amorphous 70HfO2-18BaO-12TiO2 (mol%) was studied in r2SCAN+rVV10 (remark: a learned potential made the glass), where its vibrational entropy (300 K) equals 2.63 k_B per atom and its ZPE equals 64.6 meV atom⁻¹. zircon-type scandium vanadate (ScVO4) in I41/amd, #141 was studied in PET-OMAD-S (machine-learned potential), where its minimum optical phonon frequency ω_min at the Γ point (imaginary modes negative) equals 107.4 cm⁻¹, its average linear thermal expansion coefficient at room temperature equals 5.761 ppm/°C, its thermodynamic Grüneisen parameter γth at room temperature equals 0.991, its heat capacity Cp at room temperature equals 111.60 J/(mol K) and its entropy at 298.15 K equals 112.20 J/(mol K). Experimentally, it has a linear thermal expansion coefficient of 12.95 10⁻⁶/K (zircon, along c, 293 to 1473 K, high-temperature XRD). Ca2AlTaO6 in P21/c was studied in r2SCAN, where its isochoric heat capacity CV at T = 50 K equals 20 J/(mol K), its isochoric heat capacity CV at T = 100 K equals 70 J/(mol K), its isochoric heat capacity CV at T = 200 K equals 147 J/(mol K), its isochoric heat capacity CV at T = 298 K equals 188 J/(mol K), its isochoric heat capacity CV at T = 600 K equals 230 J/(mol K) and its isochoric heat capacity CV at T = 1000 K equals 242 J/(mol K). crystalline CuSn was studied in r2SCAN, where its relative volume of formation equals -4.72 %, its formation energy equals -10.00 kJ/mol, its energy with respect to the most stable combination of other phases equals -3.2 kJ/mol, its Young's modulus of elasticity equals 108 GPa, its modulus of hydrostatic compression equals 89 GPa and its G equals 42 GPa. Within r2SCAN, Sc5NbRu6 intermetallic in Immm, #71 is found to have an E_hull of 0.0 meV atom⁻¹, an atomization energy per atom of 5.97 eV per atom, a D(EF) of 0.56 per eV per atom, a γ_band of 15.8 mJ/(mol K²) and a crystal density of 7.92 g/cm^3. CaPd4CuSn2 in R-3m was studied in r2SCAN, where its E_hull equals 49 meV atom⁻¹, its atomization energy per atom equals 4.15 eV per atom, its D(EF) equals 0.42 per eV per atom, its γ_band equals 7.84 mJ/(mol K²), its crystal density equals 8.86 g/cm^3 and its heat of formation with spin-orbit effects included equals -0.534 eV per atom. LiUNbO6 (lithium uranium niobium oxide) in P21/c, #14 was studied in r2SCAN, where its isochoric heat capacity CV at T = 50 K equals 27.9 J/(mol K), its isochoric heat capacity CV at T = 100 K equals 76.5 J/(mol K), its isochoric heat capacity CV at T = 200 K equals 140.4 J/(mol K), its isochoric heat capacity CV at T = 298 K equals 172.8 J/(mol K), its isochoric heat capacity CV at T = 600 K equals 207.0 J/(mol K) and its isochoric heat capacity CV at T = 1000 K equals 217.8 J/(mol K). TiFeGa intermetallic in P-62m, #189 was studied in r2SCAN, where its E_hull equals 114 meV atom⁻¹, its atomization energy per atom equals 4.32 eV per atom, its D(EF) equals 0.48 per eV per atom, its γ_band equals 3.42 mJ/(mol K²) and its crystal density equals 6.81 g/cm^3. Within r2SCAN, harmonic, at constant volume, YNbN2 (yttrium niobium nitride) in P63/mmc, #194 is found to have a lattice specific heat at 298 K in the harmonic approximation (r2SCAN) of 75.2 J/(mol K). The (010) surface of IrCo5 in Cm (3.8 Å film) was studied in PBEsol+DMFT, where its linear specific heat coefficient γ equals 187.32 mJ/(mol K²). Within first-order quasi-harmonic phonons in HSE06 (with r2SCAN's k-mesh correction), CaNdAl3O7 (calcium neodymium aluminum oxide) in Cmm2, #35 is found to have an αL (directional avg., 300 K, HSE06) of 8.0 ppm/°C, a mean αL (HSE06, 300–1000 K) of 9.4 ppm/°C, a thermodynamic Grüneisen parameter at room temperature calculated with the HSE06 hybrid functional of 1.21, an isochoric temperature derivative of pressure at room temperature from the HSE06 hybrid functional of 2.75 MPa/K, a Reuss bound on the bulk modulus at room temperature calculated with the HSE06 hybrid functional of 112.9 GPa and a heat capacity at constant pressure at 300 K by HSE06 of 214 J/(mol K). RbKCa2Sb2 (rubidium potassium calcium antimonide) in P4mm, #99 was studied in r2SCAN+rVV10, where its isochoric heat capacity CV at T = 50 K equals 78.0 J/(mol K), its isochoric heat capacity CV at T = 100 K equals 119.4 J/(mol K), its isochoric heat capacity CV at T = 200 K equals 140.4 J/(mol K), its isochoric heat capacity CV at T = 298 K equals 145.2 J/(mol K), its isochoric heat capacity CV at T = 600 K equals 148.8 J/(mol K) and its isochoric heat capacity CV at T = 1000 K equals 149.4 J/(mol K). Ba4Rh intermetallic in Cmce, #64 was studied in r2SCAN+rVV10, where its E_hull equals 8 meV atom⁻¹, its atomization energy per atom equals 3.11 eV per atom, its D(EF) equals 0.72 per eV per atom, its γ_band equals 8.45 mJ/(mol K²) and its crystal density equals 4.25 g/cm^3. Within r2SCAN+rVV10, Cs2NaPa3S8 (cesium sodium protactinium sulfide) in R3m, #160 is found to have an E_hull of 75 meV atom⁻¹, an atomization energy per atom of 5.18 eV per atom, a D(EF) of 0.22 per eV per atom, a γ_band of 7.4 mJ/(mol K²), a crystal density of 4.25 g/cm^3 and a heat of formation with spin-orbit effects included of -1.772 eV per atom. Zr2WN2 (zirconium tungsten nitride) in P4/nmm, #129 was studied in r2SCAN, harmonic, at constant volume, where its lattice specific heat at 298 K in the harmonic approximation (r2SCAN) equals 100.5 J/(mol K). Within r2SCAN, skutterudite PrOs4Sb12 (remark: 4f levels left out) is found to have an E_hull of 0.0 meV atom⁻¹, a D(EF) of 0.58 per eV per atom, a γ_band of 23.1 mJ/(mol K²), a crystal density of 9.55 g/cm^3 and a heat of formation with spin-orbit effects included of -0.228 eV per atom. When it is measured, the Sommerfeld coefficient is 500 mJ/(mol K²).